4H-SiC, doped with 10^17.5 cm⁻³ Al, grown at 1950 °C with anion share 0.5 and 10^−1 bar of hydrogen
functional: r²SCAN
remark: hydrogen from H2 or its compound with the anion, whichever gives it the lower chemical potential
log₁₀ of the free-hole density nh in cm⁻³: 17.09
base-10 logarithm of the compensating charge per cubic centimeter: 13.42
log₁₀ of the solute saturation concentration in cm⁻³: 20.34
supersaturation in energy terms: -1.90 eV

zincblende ZnSe (F-43m, cubic)
functional: DFT-PBEsol
a: 5.638 Å
ρ_calc: 5.350 g cm⁻³
avg. NN distance rNN: 2.441 Å
distance from zinc to the closest atom in its first coordination shell: 2.441 Å
largest Zn–ligand distance in the first coordination shell: 2.441 Å
experiment: a = 5.669 Å (300 K), density 5.266 g/cm³

BaSrHfZrO6 (F-43m)
functional: DFT-PBEsol
calculated E_gap: 3.4 eV

I2 Nb1 Se2 (C2/m, monoclinic)
functional: DFT-r2SCAN
electronic part of the relative permittivity at the r²SCAN level: 6.87